{"compound": "MoReC2Te2", "space_group": "P2/m", "method": "DFT (PBE)", "unit cell volume [Å³]": 108.0, "number of formula units Z": 1, "volume per atom [Å³]": 17.99}
{"compound": "Li2CaZrF8", "space_group": "I-4", "method": "HSEsol", "unit cell volume [Å³]": 268.8, "number of formula units Z": 2}